First-principles data

| Formula | Theory | Remark | Hole barrier [eV] |
|---|---|---|---|
| a-HfO₂ with a Tl metal gate | r2SCAN with HSE06 band edges | a learned potential made the glass; doubtful | 4.051 |
| Ti (0001)–monolayer BiOCl interface | r2SCAN+rVV10 with HSE06 band edges | the sheet didn't stay whole; this method failed a lab check: a barrier's change between two contacts, against spectra | 1.098 |
| a-HfO₂ with a crystalline HfTi metal gate | r2SCAN with HSE06 band edges | a learned potential made the glass; doubtful | 4.51 |
| PdTe₂–monolayer PbI₂ interface | r2SCAN+rVV10 with HSE06 band edges | this method failed a lab check: a barrier's change between two contacts, against spectra | 2.076 |
| a-HfO₂ with a crystalline Ta₃MoC₄ metal gate | r2SCAN with HSE06 band edges | a learned potential made the glass; doubtful | 3.853 |
| monolayer BiOI on NbN(100) | r2SCAN+rVV10 with HSE06 band edges | this method failed a lab check: a barrier's change between two contacts, against spectra | 2.841 |
| Ca on amorphous ZrO2 | r2SCAN with HSE06 band edges | a learned potential made the glass; doubtful | 4.36 |
| a-HfSiO₄ with a crystalline TiN metal gate, with 2 interfacial O atoms per nm² | r2SCAN with HSE06 band edges | a learned potential made the glass; doubtful | 3.939 |